{"formula": "potassium lithium protactinium sulfide (K₂LiPa₃S₈)", "sg": "Cm, monoclinic", "xc": "r2SCAN+rVV10", "magnetic polarization J [T]": 0.057, "spin polarization at the Fermi level [%]": 100}